MnAgCsTe2 (Cmme) was studied in r2SCAN+rVV10 shifted to the HSE06 gap, where its refractive index at long wavelengths equals 2.41, its electronic permittivity equals 5.82, its refractive index at 589 nm equals 2.62, its birefringence at long wavelengths equals 0.047, its birefringence at 589 nm equals 0.100 and its Abbe number equals 7.6.

Within r2SCAN+rVV10 shifted to the HSE06 gap, ZnAu2I4 (I-42m) is found to have a refractive index at long wavelengths of 2.38, an electronic permittivity of 5.64, a refractive index at 589 nm of 2.66, a birefringence at long wavelengths of 0.029, a birefringence at 589 nm of 0.156 and an onset of direct absorption at 1 per μm of 2.10 eV.

Fr3RbS2 (P-4m2) was studied in r2SCAN+rVV10 shifted to the HSE06 gap, where its refractive index at long wavelengths equals 1.92, its electronic permittivity equals 3.69, its refractive index at 589 nm equals 2.02, its birefringence at long wavelengths equals 0.000, its birefringence at 589 nm equals 0.001 and its onset of direct absorption at 1 per μm equals 3.04 eV.

Within r2SCAN shifted to the HSE06 gap, PdBaO3 (P6_3/mmc) is found to have a refractive index at long wavelengths of 2.32, an electronic permittivity of 5.40, a refractive index at 589 nm of 2.44, a birefringence at long wavelengths of 0.262, a birefringence at 589 nm of 0.294 and a Abbe number of 15.